CsNiCrF6 (space group Imma); Boltzmann equation in the hybrid HSE06; relative coherence contribution to the lattice thermal conductivity at 300 K (HSE06): 26.26 %; mode-averaged phonon linewidth normalized by frequency at 300 K with the HSE06 hybrid functional: 4.1 %
BiSb3O9 (space group P2_1/m); Boltzmann equation in the hybrid HSE06; relative coherence contribution to the lattice thermal conductivity at 300 K (HSE06): 7.60 %; lattice thermal conductivity anisotropy ratio κ_max/κ_min at 300 K (BTE, HSE06): 1.50; lattice contribution to the thermal conductivity at 300 K, minimized over direction (Boltzmann equation, HSE06 hybrid functional): 4.80 W/m-K; mode-averaged phonon linewidth normalized by frequency at 300 K with the HSE06 hybrid functional: 1.6 %; HSE06-BTE ⟨κl⟩ at 300 K: 5.69 W/m-K